{"formula": "Na2SnF6", "sg": "P42/mnm", "xc": "DFT (r2SCAN)", "one-dimensional rms displacement of Na atoms at 0 K [angstrom]": 0.066, "one-dimensional rms displacement of Sn atoms at 0 K [angstrom]": 0.037, "one-dimensional rms displacement of F atoms at 0 K [angstrom]": 0.070}
{"formula": "RbFeSeS", "sg": "C2/m", "xc": "r²SCAN+rVV10", "effective hole mass parallel to b [m0]": 0.76, "hole effective mass perpendicular to the ab plane [m0]": 1.5, "hole effective mass along a [m0]": 1.7}
{"formula": "Rb6SeI2Cl2", "sg": "C2/m", "xc": "r²SCAN+rVV10", "Rb–Se nearest-neighbor distance [angstrom]": 3.25, "Rb–Cl nearest-neighbor distance [angstrom]": 3.26, "Rb–I nearest-neighbor distance [angstrom]": 3.66}
{"formula": "Ag8Hg16In7RhSe32", "sg": "P1", "case": "nonmagnetic calculation", "xc": "r²SCAN+rVV10", "D_calc [g/cm³]": 7.00, "crystal binding energy relative to isolated atoms [eV per atom]": 2.62, "DOS at EF [per eV per atom]": 0.018}
{"formula": "Cd4SnS5", "sg": "I4/mmm", "case": "P = 1 GPa", "xc": "DFT-PBEsol", "volume [Å³/atom]": 20}
{"formula": "Ag2Sb2S5", "sg": "P-1", "xc": "r²SCAN shifted to the HSE06 gap", "computed blueshift of the absorption onset from the bandgap [eV]": 0.75, "direct absorption edge (α = 10 μm⁻¹) [eV]": 2.00, "ideal solar cell efficiency η (thickness L = 0.5 μm, direct absorption) [%]": 13.8}
{"formula": "Bi6SnTe10", "sg": "R-3m", "xc": "r²SCAN+rVV10", "mean atoms-in-molecules (AIM) basin volume for Bi [Å³]": 27.4, "mean atoms-in-molecules (AIM) basin volume for Sn [Å³]": 25.2, "mean atoms-in-molecules (AIM) basin volume for Te [Å³]": 39.9}
{"formula": "Ti6ZnSn", "sg": "P4/mmm", "case": "(001) in-plane biaxial strain of +0.75%", "xc": "PBEsol+DMFT", "maximum PM-phase persistent d-shell moment [Bohr magnetons]": 0.290, "largest instantaneous d-shell magnetic moment [Bohr magnetons]": 1.713, "quasiparticle mass enhancement factor m*/mb": 1.305}
{"formula": "ScPd5Ga", "sg": "P4/mmm", "xc": "DFT (r2SCAN)", "free-carrier plasma frequency [eV]": 4.45, "root mean square (RMS) electron velocity on the Fermi surface [×10⁵ m/s]": 5.73, "ρλ [×10⁻¹⁶ Ω m²]": 15.5, "min. plasma freq. [eV]": 4.41, "largest principal plasma frequency [eV]": 4.53, "ρλ along the most favorable axis [×10⁻¹⁶ Ω m²]": 14.5}
{"formula": "Mg2Ta2O7", "sg": "C2/m", "xc": "hybrid DFT (HSE06)", "strong-absorption edge at α = 10 × 10⁴ cm⁻¹ [eV]": 6.088, "R(589 nm) [%]": 8.929, "589 nm refractive index": 1.852, "extinction coefficient at 589 nm": 0.000, "193 nm refractive index": 2.534, "extinction coefficient at 193 nm": 0.460}
{"formula": "RbHg(OCN)3", "sg": "Pnma", "xc": "DFT (r2SCAN)", "average partial charge on rubidium by Bader partitioning [e]": 0.91, "average partial charge on mercury by Bader partitioning [e]": 1.08, "average partial charge on carbon by Bader partitioning [e]": 2.03, "average partial charge on oxygen by Bader partitioning [e]": -1.26, "average partial charge on nitrogen by Bader partitioning [e]": -1.43}
{"formula": "Y2SnTe", "sg": "P4/mmm", "xc": "r²SCAN+rVV10", "Y–Sn nearest-neighbor distance [angstrom]": 3.08, "Y–Te nearest-neighbor distance [angstrom]": 3.08}
{"formula": "amorphous Sn78Ga13Zn9 oxide", "xc": "r²SCAN+rVV10", "remark": "a learned potential made the glass", "minimum thermal conductivity κ_min at room temperature from the Cahill model [W/mK]": 0.99, "high-temperature k_min from the Cahill model [W/mK]": 1.1, "vL [km/s]": 5.36, "shear sound velocity [km/s]": 2.75}
{"formula": "amorphous Co0.65Fe0.22Nb0.13", "xc": "DFT (r2SCAN)", "remark": "a learned potential made the glass", "material density [g/cm³]": 8.630, "average coordination number": 12.673, "mean bond distance [angstrom]": 2.590, "formation energy per atom [eV per atom]": 0.074}
{"formula": "L21 MnPd2In", "case": "(001) in-plane biaxial strain of -1.5%", "xc": "hybrid DFT (HSE06)", "volume [Å³/atom]": 16}
{"formula": "Y2AuIn8", "sg": "P4/mmm", "case": "neutral point defect Y_i, supercell size: 33 atoms, reference: pure elements", "xc": "PET-OMAD-S (machine-learned potential)", "formation energy [eV]": -0.2}
{"formula": "KFe2(HSeO3)(SeO3)3", "sg": "P2", "xc": "r²SCAN+U", "net magnetic moment μ [Bohr magnetons per atom]": 0.0}
{"formula": "KAsF6", "sg": "R-3m", "case": "point defect S_F", "xc": "r²SCAN with HSE06 band edges", "remark": "further charges may be stable", "(+3/+2) CTL below the CBM [eV]": 6.29, "(+2/+1) CTL above the VBM [eV]": 2.07, "(+2/+1) CTL below the CBM [eV]": 5.89, "(+1/0) CTL above the VBM [eV]": 3.22, "(+1/0) CTL below the CBM [eV]": 4.74}
{"formula": "Pt3Sn4", "sg": "C2/m", "xc": "hybrid DFT (HSE06)", "computed bandgap energy [eV]": 0.0}
{"formula": "BaPt3Ga2", "sg": "P6/mmm", "xc": "DFT (r2SCAN)", "remark": "metallic, and in good metals electrons carry most of the heat", "electronic contribution to the thermal conductivity (WF law, PBEsol, 300 K) [W/mK]": 57, "Pugh's ductility index (B/G)": 2.29, "speed of sound (longitudinal) [km/s]": 4.06, "sound velocity vT (shear mode) [km/s]": 2.13, "mean sound velocity vm [km/s]": 2.39, "Debye characteristic temperature [K]": 266, "minimum lattice contribution to the thermal conductivity [W/mK]": 0.65}
{"formula": "film of RbTmO2 (0001) on CoAl2O4 (111)", "xc": "r²SCAN+rVV10 with HSE06 band edges", "remark": "4f levels left out", "hole barrier from RbTmO2 into CoAl2O4 [eV]": 2.16, "electron barrier from CoAl2O4 into RbTmO2 [eV]": 2.19}
{"formula": "Fe23B6", "sg": "Cmmm", "xc": "DFT (r2SCAN)", "spontaneous magnetization [T]": 2.23, "abs((N_↑ − N_↓)/(N_↑ + N_↓)) at EF [%]": 25, "energy advantage of parallel spin alignment over the best alternative arrangement [meV per magnetic atom]": 55, "observed": "Fe23B6 (Fm-3m): saturation magnetisation = 1.7 T (298 K)"}
{"formula": "Mo3Mn3B4", "sg": "Amm2", "xc": "r²SCAN+DMFT at 600 K with a fixed double counting", "proportion of states on the magnetic ions at the poorer edge of the DMFT band gap, defined as 0 if the gap is absent or set by a broad band [%]": 0.00, "site-averaged persistent magnetic moment μ_Mn in DMFT [Bohr magnetons]": 1.41}
{"formula": "amorphous Ga2Zr2O7 on 4H-SiC", "xc": "dielectric-dependent PBE0", "remark": "a learned potential made the glass", "computed energy gap of the insulator [eV]": 5.65}